Simulation summary

1. Pd₂OF₂ (P1, No. 1): r2SCAN energy above hull 134 meV/atom, cohesive energy 3.51 eV/atom, density 6.55 g/cm³
2. Sc₄Ir₇Ge₆ (Im-3m, No. 229): r2SCAN nearest neighbours (Ir–Ge) 2.54 Å, nearest neighbours (Sc–Ir) 2.88 Å
3. mullite-type Bi₂Fe₄O₉: r2SCAN+U elastic constant (C11) 108 GPa, elastic constant (C12) 67.5 GPa, elastic constant (C13) 59.5 GPa, elastic constant (C22) 141 GPa, elastic constant (C23) 65.3 GPa, elastic constant (C33) 182 GPa
4. YWB₄ (Pbam, No. 55): r2SCAN energy above hull 0.0 meV/atom, cohesive energy 6.78 eV/atom, density 8.25 g/cm³, formation energy with spin-orbit coupling -0.627 eV/atom
5. In₅As₄Sb (R3m, No. 160), +1.5% uniaxial strain along [11-20], other dimensions held: HSE06 computed band gap 0.00 eV
6. K2CdUTe4 (P2/m): r2SCAN+rVV10 magnetisation 0.084 T, spin polarisation at Fermi level 100 %
7. iridium(III) sulfate (R-3, No. 148): r2SCAN electron density of states mass 10 m_e, effective density of conduction states at 300 K 8.1e+20 per cm³, distance to the next conduction band 0.00 eV, hole mass 16 m_e, hole density of states mass 20 m_e, effective density of valence states at 300 K 2.2e+21 per cm³
8. Ba₂Mg₉Al₃ (C2/c, No. 15): r2SCAN mean Bader charge (Ba) 0.96 e, mean Bader charge (Mg) 0.95 e, mean Bader charge (Al) -3.24 e